{"formula": "Na2CrUS4", "sg": "P2/m", "xc": "r²SCAN", "formation energy relative to the convex hull [meV per atom]": 50, "crystal binding energy relative to isolated atoms [eV atom⁻¹]": 4.34, "crystallographic density D_x [g cm⁻³]": 4.54}
{"formula": "Zn2TeSe", "sg": "Cm", "xc": "r2SCAN+rVV10", "formation energy relative to the convex hull [meV per atom]": 18, "crystal binding energy relative to isolated atoms [eV atom⁻¹]": 2.81, "crystallographic density D_x [g cm⁻³]": 5.57, "energy of formation including the spin-orbit interaction [eV atom⁻¹]": -0.658}
{"formula": "triclinic Na4Bi2O5", "sg": "#2", "xc": "r²SCAN", "formation energy relative to the convex hull [meV per atom]": 12, "crystal binding energy relative to isolated atoms [eV atom⁻¹]": 3.62, "crystallographic density D_x [g cm⁻³]": 5.70, "energy of formation including the spin-orbit interaction [eV atom⁻¹]": -1.459}
{"formula": "H2SeO4", "sg": "P212121", "expt.": "density 2.95 g/cm³ (288 K)", "xc": "r2SCAN+rVV10", "formation energy relative to the convex hull [meV per atom]": 19, "crystal binding energy relative to isolated atoms [eV atom⁻¹]": 3.46, "crystallographic density D_x [g cm⁻³]": 3.18}
{"formula": "tetragonal Na5I4Br", "sg": "#139", "xc": "r2SCAN+rVV10", "formation energy relative to the convex hull [meV per atom]": 11, "crystal binding energy relative to isolated atoms [eV atom⁻¹]": 2.82, "crystallographic density D_x [g cm⁻³]": 3.71, "energy of formation including the spin-orbit interaction [eV atom⁻¹]": -1.515}
{"formula": "C8H6N2O4", "sg": "C2221", "xc": "r2SCAN+rVV10", "formation energy relative to the convex hull [meV per atom]": 365, "crystal binding energy relative to isolated atoms [eV atom⁻¹]": 5.09, "crystallographic density D_x [g cm⁻³]": 1.73}
{"formula": "trigonal MnCm6Si2S14", "sg": "#143", "xc": "r²SCAN", "formation energy relative to the convex hull [meV per atom]": 0.0, "crystal binding energy relative to isolated atoms [eV atom⁻¹]": 5.15, "crystallographic density D_x [g cm⁻³]": 6.79, "net magnetisation [μB per formula unit]": 0.00, "energy of formation including the spin-orbit interaction [eV atom⁻¹]": -1.799}
{"formula": "tetragonal SrCe2Se2F4", "sg": "#139", "xc": "r²SCAN", "formation energy relative to the convex hull [meV per atom]": 12, "crystal binding energy relative to isolated atoms [eV atom⁻¹]": 5.60, "crystallographic density D_x [g cm⁻³]": 5.92}
{"formula": "Mg2ScNbN4", "sg": "P2/m", "xc": "r²SCAN", "formation energy relative to the convex hull [meV per atom]": 33, "crystal binding energy relative to isolated atoms [eV atom⁻¹]": 5.57, "crystallographic density D_x [g cm⁻³]": 4.71}
{"formula": "triclinic C9H8N4O2S", "sg": "#2", "xc": "r2SCAN+rVV10", "formation energy relative to the convex hull [meV per atom]": 354, "crystal binding energy relative to isolated atoms [eV atom⁻¹]": 4.87, "crystallographic density D_x [g cm⁻³]": 1.67}
{"formula": "monoclinic K2BaCd2Te4", "sg": "#12", "xc": "r2SCAN+rVV10", "formation energy relative to the convex hull [meV per atom]": 22, "crystal binding energy relative to isolated atoms [eV atom⁻¹]": 3.00, "crystallographic density D_x [g cm⁻³]": 4.67, "energy of formation including the spin-orbit interaction [eV atom⁻¹]": -1.130}
{"formula": "monoclinic ScPaI6", "sg": "#12", "xc": "r2SCAN+rVV10", "formation energy relative to the convex hull [meV per atom]": 71, "crystal binding energy relative to isolated atoms [eV atom⁻¹]": 3.68, "crystallographic density D_x [g cm⁻³]": 5.32, "energy of formation including the spin-orbit interaction [eV atom⁻¹]": -1.185}
{"formula": "monoclinic AgVF6", "sg": "#12", "xc": "r²SCAN", "formation energy relative to the convex hull [meV per atom]": 9, "crystal binding energy relative to isolated atoms [eV atom⁻¹]": 4.15, "crystallographic density D_x [g cm⁻³]": 3.93}
{"formula": "monoclinic KPbAcO3", "sg": "#11", "xc": "r2SCAN+rVV10", "formation energy relative to the convex hull [meV per atom]": 103, "crystal binding energy relative to isolated atoms [eV atom⁻¹]": 5.00, "crystallographic density D_x [g cm⁻³]": 7.22, "energy of formation including the spin-orbit interaction [eV atom⁻¹]": -2.227}
{"formula": "Ca4Nb2O9", "sg": "P21/c", "xc": "r²SCAN", "formation energy relative to the convex hull [meV per atom]": 15, "crystal binding energy relative to isolated atoms [eV atom⁻¹]": 6.35, "crystallographic density D_x [g cm⁻³]": 4.25}
{"formula": "monoclinic Sr2ScNpO6", "sg": "#14", "xc": "r2SCAN+U", "formation energy relative to the convex hull [meV per atom]": 0.0, "crystallographic density D_x [g cm⁻³]": 6.45}
{"formula": "monoclinic Fr6I5Br", "sg": "#12", "xc": "r2SCAN+rVV10", "formation energy relative to the convex hull [meV per atom]": 60, "crystallographic density D_x [g cm⁻³]": 4.89, "energy of formation including the spin-orbit interaction [eV atom⁻¹]": -1.717}
{"formula": "tetragonal AgCuF4", "sg": "#140", "xc": "r²SCAN", "formation energy relative to the convex hull [meV per atom]": 48, "crystal binding energy relative to isolated atoms [eV atom⁻¹]": 3.25, "crystallographic density D_x [g cm⁻³]": 5.40}
{"formula": "triclinic BaCuZn2F8", "sg": "#2", "xc": "r2SCAN+U", "formation energy relative to the convex hull [meV per atom]": 99, "crystallographic density D_x [g cm⁻³]": 4.63}
{"formula": "orthorhombic La5B4N9", "sg": "#57", "expt.": "La5B4N9 (orthorhombic): density 6 g/cm³ (single crystal, X-ray density)", "xc": "r²SCAN", "formation energy relative to the convex hull [meV per atom]": 3, "crystal binding energy relative to isolated atoms [eV atom⁻¹]": 6.43, "crystallographic density D_x [g cm⁻³]": 6.01}
{"formula": "orthorhombic K3NbO(AsO4)2", "sg": "#62", "xc": "r²SCAN", "formation energy relative to the convex hull [meV per atom]": 0.0, "crystal binding energy relative to isolated atoms [eV atom⁻¹]": 4.75, "crystallographic density D_x [g cm⁻³]": 3.48}
{"formula": "monoclinic BaZnB2O5", "sg": "#5", "xc": "r²SCAN", "formation energy relative to the convex hull [meV per atom]": 9, "crystal binding energy relative to isolated atoms [eV atom⁻¹]": 5.96, "crystallographic density D_x [g cm⁻³]": 4.27}
{"formula": "orthorhombic RbKNaF4", "sg": "#36", "xc": "r²SCAN", "formation energy relative to the convex hull [meV per atom]": 77, "crystal binding energy relative to isolated atoms [eV atom⁻¹]": 3.36, "crystallographic density D_x [g cm⁻³]": 2.94}
{"formula": "Cs2KCmCl6", "sg": "Fm-3m", "xc": "r2SCAN+rVV10", "formation energy relative to the convex hull [meV per atom]": 25, "crystal binding energy relative to isolated atoms [eV atom⁻¹]": 3.92, "crystallographic density D_x [g cm⁻³]": 3.61, "net magnetisation [μB per formula unit]": 7, "energy of formation including the spin-orbit interaction [eV atom⁻¹]": -2.461}
{"formula": "BaSrMgSbP", "sg": "Cmc21", "xc": "r2SCAN+rVV10", "formation energy relative to the convex hull [meV per atom]": 19, "crystal binding energy relative to isolated atoms [eV atom⁻¹]": 3.67, "crystallographic density D_x [g cm⁻³]": 4.17, "energy of formation including the spin-orbit interaction [eV atom⁻¹]": -1.202}
{"formula": "orthorhombic C5H3N3", "sg": "#19", "xc": "r2SCAN+rVV10", "formation energy relative to the convex hull [meV per atom]": 335, "crystal binding energy relative to isolated atoms [eV atom⁻¹]": 5.27, "crystallographic density D_x [g cm⁻³]": 1.50}
{"formula": "PuOBr", "sg": "P4/nmm", "expt.": "density 9.07 g/cm³ (tetragonal, PbFCl type), formation enthalpy -870 kJ/mol (298 K, derived from reaction data)", "xc": "r2SCAN+rVV10", "formation energy relative to the convex hull [meV per atom]": 0.0, "crystal binding energy relative to isolated atoms [eV atom⁻¹]": 5.61, "crystallographic density D_x [g cm⁻³]": 9.41, "energy of formation including the spin-orbit interaction [eV atom⁻¹]": -2.901}
{"formula": "monoclinic SrTeS2", "sg": "#15", "xc": "r2SCAN+rVV10", "formation energy relative to the convex hull [meV per atom]": 67, "crystal binding energy relative to isolated atoms [eV atom⁻¹]": 3.85, "crystallographic density D_x [g cm⁻³]": 4.13, "energy of formation including the spin-orbit interaction [eV atom⁻¹]": -1.201}
{"formula": "rhombohedral Ba2OS", "sg": "#166", "xc": "r2SCAN+rVV10", "formation energy relative to the convex hull [meV per atom]": 85, "crystal binding energy relative to isolated atoms [eV atom⁻¹]": 5.15, "crystallographic density D_x [g cm⁻³]": 5.11}
{"formula": "monoclinic RbCdRuBr6", "sg": "#5", "xc": "r2SCAN+rVV10", "formation energy relative to the convex hull [meV per atom]": 60, "crystal binding energy relative to isolated atoms [eV atom⁻¹]": 2.91, "crystallographic density D_x [g cm⁻³]": 4.39}
{"formula": "zinc-blende MgSe", "sg": "F-43m", "expt.": "MgSe (phase not stated): cohesive energy 662 kJ/mol (heats of formation); MgSe (rock salt, Fm-3m): density 4.21 g/cm³", "xc": "r2SCAN+rVV10", "formation energy relative to the convex hull [meV per atom]": 24, "crystal binding energy relative to isolated atoms [eV atom⁻¹]": 3.71, "crystallographic density D_x [g cm⁻³]": 3.29}
{"formula": "monoclinic MgV3O9", "sg": "#15", "xc": "r²SCAN", "formation energy relative to the convex hull [meV per atom]": 131, "crystal binding energy relative to isolated atoms [eV atom⁻¹]": 5.57, "crystallographic density D_x [g cm⁻³]": 2.58}